Calculated properties

Calculations on YAgGe (#189) with r2SCAN meta-GGA yield a states at the Fermi level of 0.10 per eV per atom.

With r²SCAN+U, we obtain for LaCrWO6 (#163) an energy of formation of -2.80 eV/atom.

With r2SCAN meta-GGA, we obtain for CsScO2 (#194) an energy of formation of -2.80 eV/atom.

Calculations on Y2Ru5InSi2 (P4/mbm) with r2SCAN meta-GGA yield a states at the Fermi level per eV per atom of its element (Y 4d) of 0.26, a states at the Fermi level per eV per atom of its element (Ru 4d) of 0.77, a states at the Fermi level per eV per atom of its element (In 5s) of 0.012, a states at the Fermi level per eV per atom of its element (In 5p) of 0.22 and a states at the Fermi level per eV per atom of its element (Si 3p) of 0.12.